Computed values

r2SCAN meta-GGA run on Au1 Cu1 F5 in P-1 finished: formation energy = -1.47 eV per atom
r²SCAN shifted to the HSE06 gap run on U(BH4)3 in Fm-3c finished: refractive index at long wavelengths = 1.71, electronic permittivity = 2.91, refractive index at 589 nm = 1.85, onset of direct absorption at 1 per μm = 2.41 eV, calculated onset above band gap = 0.01 eV, onset of direct absorption at 10 per μm = 2.55 eV